Simulation summary

Q: What does r2SCAN + spin-orbit coupling give for valence-band holes in CaC2-type BaC2?
A: The Seebeck coefficient at 900 K (doping 1e+18 per cm³) is 871 μV/K, the Seebeck coefficient at 900 K (doping 1e+19 per cm³) is 673 μV/K, the Seebeck coefficient at 900 K (doping 1e+20 per cm³) is 474 μV/K and the Seebeck coefficient at 900 K (doping 1e+21 per cm³) is 273 μV/K.

Task: estimate the r2SCAN+U+rVV10 result for PbFeBrCl4 (#2).
Answer: hole mass (at 26° from [11−1]) 2.0 m_e, hole mass (at 11° from [111]) 4.2 m_e and hole mass (at 4° from [1−10]) 6.8 m_e

Q: What does PBEsol give for the (100) surface plane of RbAgO2 (#15) (9.8 Å slab)?
A: The surface electron affinity is 4.70 eV.

Q: What does HSE06 give for an O_{C}-V_{C} pair in diamond (C)?
A: The net spin moment (charge +2) is 0 μB, the net spin moment (charge +1) is 1 μB and the net spin moment (charge 0) is 2 μB.

Task: estimate the r2SCAN with HSE06 band edges result for interstitial Cs in CsRb2CdH5 (I4/mcm).
Answer: zero phonon line (hole capture at charge 0) 3.26 eV, relaxation energy (hole capture at charge 0) 0.39 eV, mean phonon energy (hole capture at charge 0) 88 meV, classical barrier to nonradiative capture (hole capture at charge 0) 5.34 eV, emission peak if radiative (hole capture at charge 0) 2.87 eV and emission width at 300 K (hole capture at charge 0) 0.45 eV

Q: What does LDA (VWN) give for Cu3Au-type PdCu3 (uniaxial strain ε = -3% along [111])?
A: The density of states within about 0.2 eV of the Fermi level is 0.348 states/eV per atom and the mean Fermi velocity is 7.084 10⁵ m/s.

Q: What does r2SCAN give for TlMnF6 (#148)?
A: The volume is 14.7 Å³/atom.

Q: What does HSE06 give for the Fe_{Mg} defect in Mg3Se2S (#9) (Wyck. 4a, frac. coords. 0.0 0.24 0.51)?
A: The transition level above valence band (+1/0) is 0.97 eV and the transition level below conduction band (+1/0) is 2.88 eV.

Q: What does HSE06 give for HfRh2Pd (#123)?
A: The formation energy is -0.91 eV/atom.

Task: estimate the HSE06 result for Na3Ga(HPO4)(PO4)(OH) (#12).
Answer: calculated band gap 6.09 eV

Task: estimate the r2SCAN+rVV10 result for Tl2GdP2S7 (C2/m).
Answer: volume 24.8 Å³/atom

Task: estimate the r2SCAN result for LaIr3Cu2 (P6/mmm).
Answer: states at Fermi level with spin-orbit coupling 0.55 per eV per atom and cohesive energy with spin-orbit coupling 5.52 eV/atom